r2SCAN+D3(BJ)-ATM run on BiSb3O8 (C2) finished: mean electronic relative permittivity = 4.889, long-wavelength refractive index (mean over directions) = 2.211